Calculated properties

compound & symmetry & method & incompressibility [GPa] \\
\hline
La4AgAu3 & Pmm2, no. 25 & r2SCAN meta-GGA & 65 \\